Calculated properties

- Ni₄IrCu₄ (space group I4/mmm, tetragonal): r²SCAN nearest neighbours (Cu–Cu) 2.49 Å, nearest neighbours (Ni–Ni) 2.51 Å, nearest neighbours (Ni–Ir) 2.52 Å
- MnCuZn₆ (space group P4/mmm, tetragonal): LDA density of states within about 0.2 eV of the Fermi level 0.353 states/eV per atom, spin polarisation near the Fermi level -23.69 %, largest spin moment on one atom 2.831 μB
- Ra2Ni(OH)6 (space group P21/c): r2SCAN+U Curie Weiss temperature -9.5 K
- Rb2K2Zn2SiGe (space group Cm), Cm order with 67% unlike pairs: PET-MAD-S 1.6 (machine-learned potential) shear modulus (Hill average) 7.60 GPa, Young's modulus (Hill average) 19.68 GPa, highest zone-centre vibration of the computed cell 355.3 cm⁻¹, energy relative to the Amm2 order 0.193 meV/atom, Poisson's ratio (Hill average) 0.295, longitudinal speed of sound in a polycrystal 2.931 km/s
- CaPt₃Ge₂ (space group P6/mmm, hexagonal): r²SCAN volume 18.1 Å³/atom
- Cd₅Zn₂S₆Se (space group R3m, rhombohedral), neutral Cd vacancy (site 2 of 5), relative to the pure elements, supercell of 42 atoms: r²SCAN defect formation energy 4.51 eV
- Ti2RhAl3 (space group P63/mmc): r2SCAN + SOC magnetic anisotropy constant 0.16 MJ/m³, magnetic anisotropy field 1.3 T, magnetic hardness parameter 1.42, bound on the energy product 20 kJ/m³, spin magnetisation 0.32 T
- ScGa₃ (space group P6₃/mmc, hexagonal): r²SCAN energy of formation -0.46 eV/atom
- cubic YN(100)/rhombohedral InF₃(10-14): r2SCAN+rVV10 with HSE06 band edges valence offset (film less substrate) 4.99 eV, conduction offset (film less substrate) -0.384 eV
- Mg₂Ni₂Ta₂O₉ (space group Pbcn, orthorhombic), (001) slab: r2SCAN+U surface energy 1.39 J/m2
- Pt(111) on top of scheelite-structured HfGeO₄(112): r2SCAN+rVV10 (remark: this method failed a lab check: a work of adhesion's change between two substrates) work of separation 1.50 J/m², work of adhesion (at most twice the metal's surface energy) 1.50 J/m², contact angle 107 degrees
- Nb₂VO₅ (space group P1, triclinic): r2SCAN+U energy of formation -2.66 eV/atom